Calculated properties

## SrMgO2 (strontium magnesium oxide) in Pnma, #62, T/K = 300
r²SCAN results
cubic forces at classical thermal displacements percent of harmonic: 16
four phonon percent of heat carrying phonons scattering: 5
tunnelling percent of conductivity: 6

## CaAg2GaGe (calcium silver gallium germanide) in I4mm, #107
MS0 results
formation energy: -0.38 eV per atom

## CaMgAl intermetallic in Pmmn, #59
r²SCAN results
quadrupole coupling size (Mg): 3.68 MHz
highest NQR line (Mg): 1.01 MHz
field gradient Vzz (Al): 1.62 ×10²¹ V/m²
field gradient's asymmetry (Al): 0.59
quadrupole coupling size (Al): 5.74 MHz
highest NQR line (Al): 1.63 MHz

## NbCo3P2 (niobium cobalt phosphide) in Pmn2_1, #31
r2SCAN+rVV10 results
density: 7.88 g/cm³
energy above competing phases: 27 meV/atom
cohesive energy: 5.48 eV/atom
states at Fermi level: 0.30 per eV per atom